Simulation summary

According to GGA-PBE, lacunar spinel GaNb4Se8 has a volume of the conventional unit cell (Z = 4) of 1169 Å³.
At the GGA-PBEsol level, YZrF6 (space group Fm-3m, No. 225) shows a volume of the conventional unit cell (Z = 4) of 620.5 Å³.
According to r²SCAN, Ba4Au2CuAgAs4 (space group Imm2, No. 44) has a volume of the conventional unit cell (24 atoms) of 649.8 Å³ and a volume per atom of 27.08 Å³.
According to r2SCAN+rVV10, GeSi2Se6 (space group P-31m) has a volume of the conventional unit cell (9 atoms) of 199.3 Å³.
According to GGA-PBE, CaFCl (space group F-43m, No. 216) has a volume of the conventional unit cell of 242.1 Å³ and a number of atoms in the cell of 12.
At the r2SCAN+rVV10 level, Ga4SnSb2Se (space group I-4) shows a volume of the conventional unit cell of 440.5 Å³ and a number of atoms in the cell of 16.
According to GGA-PBE, K2NaAlAs2 (space group Ibam, No. 72) has a volume of the conventional unit cell (Z = 4) of 670.9 Å³ and a volume per atom of 27.95 Å³.
At the r²SCAN level, HfTi2NbC4 (space group P2/m, No. 10) shows a volume of the conventional unit cell of 88.08 Å³ and a number of formula units Z of 1.